PBEsol + spin-orbit coupling run on monoclinic NiBi₂ (C2/m, #12) finished: superconducting gap Δ = 0.096 meV, superconducting London penetration depth = 68 nm, coherence length ξ = 700 nm, phonon-enhanced Sommerfeld coefficient = 5.1 mJ/(K² mol of formula units), electronic density of states N(E_F) for both spin directions = 0.48 per eV per atom, ħΩ_p = 3.5 eV
r2SCAN run on hexagonal WRu₃ (P6₃/mmc, #194) finished: superconducting gap Δ = 1.5 meV, spread in the pairing gap Δ = 43 %, superconducting London penetration depth = 48 nm, coherence length ξ = 30 nm, phonon-enhanced Sommerfeld coefficient = 20 mJ/(K² mol of formula units), electronic density of states N(E_F) for both spin directions = 1.12 per eV per atom
r2SCAN run on CaC6 (R-3m) finished: superconducting gap Δ = 2.1 meV, spread in the pairing gap Δ = 62 %, superconducting London penetration depth = 44 nm, coherence length ξ = 47 nm, phonon-enhanced Sommerfeld coefficient = 6.1 mJ/(K² mol of formula units), electronic density of states N(E_F) for both spin directions = 0.20 per eV per atom
r2SCAN run on SrCu2Ga (R-3m) finished: superconducting gap Δ = 0.063 meV, superconducting London penetration depth = 41 nm, coherence length ξ = 1700 nm, phonon-enhanced Sommerfeld coefficient = 6.6 mJ/(K² mol of formula units), electronic density of states N(E_F) for both spin directions = 0.48 per eV per atom, ħΩ_p = 5.8 eV
r2SCAN run on hexagonal LaPdAu₄ (P6̄m2, #187) finished: superconducting gap Δ = 0.15 meV, spread in the pairing gap Δ = 51 %, superconducting London penetration depth = 54 nm, coherence length ξ = 520 nm, phonon-enhanced Sommerfeld coefficient = 10 mJ/(K² mol of formula units), electronic density of states N(E_F) for both spin directions = 0.44 per eV per atom
PBEsol + spin-orbit coupling run on hexagonal Zr₅Sb₃As (P6₃/mcm, #193) finished: superconducting gap Δ = 0.31 meV, spread in the pairing gap Δ = 43 %, superconducting London penetration depth = 81 nm, coherence length ξ = 140 nm, phonon-enhanced Sommerfeld coefficient = 22 mJ/(K² mol of formula units), electronic density of states N(E_F) for both spin directions = 0.65 per eV per atom
PBEsol + spin-orbit coupling run on tetragonal ZrAgSn₂ (P4/nmm, #129) finished: superconducting gap Δ = 0.031 meV, superconducting London penetration depth = 60 nm, coherence length ξ = 2400 nm, phonon-enhanced Sommerfeld coefficient = 6.5 mJ/(K² mol of formula units), electronic density of states N(E_F) for both spin directions = 0.50 per eV per atom, ħΩ_p = 3.9 eV
r2SCAN run on FeAl3Si2 (Pbcn) finished: superconducting gap Δ = 0.32 meV, spread in the pairing gap Δ = 40 %, superconducting London penetration depth = 89 nm, coherence length ξ = 160 nm, phonon-enhanced Sommerfeld coefficient = 6.4 mJ/(K² mol of formula units), electronic density of states N(E_F) for both spin directions = 0.30 per eV per atom
r2SCAN run on tetragonal Ca₂Ni₆P₅ (I4/mmm, #139) finished: superconducting gap Δ = 0.016 meV, superconducting London penetration depth = 56 nm, coherence length ξ = 3900 nm, phonon-enhanced Sommerfeld coefficient = 22 mJ/(K² mol of formula units), electronic density of states N(E_F) for both spin directions = 0.54 per eV per atom, ħΩ_p = 4.1 eV
r2SCAN run on IrSb (P63/mmc) finished: superconducting gap Δ = 0.67 meV, spread in the pairing gap Δ = 49 %, superconducting London penetration depth = 40 nm, coherence length ξ = 140 nm, phonon-enhanced Sommerfeld coefficient = 3.9 mJ/(K² mol of formula units), electronic density of states N(E_F) for both spin directions = 0.44 per eV per atom